First-principles data

compound; functional; ideal work of separation [J/m^2]; d_min (film–substrate) [Å]; interfacial dipole [eV]
P-3m1 HfSe2(0001) on Pnnm Bi2O2S(110); r²SCAN+rVV10; 0.311; 3.36; 0.438
F-43m ZnSe(110) on P4mm BaTiO3(110), fit 3; r²SCAN+rVV10; 0.783; 1.94; 1.02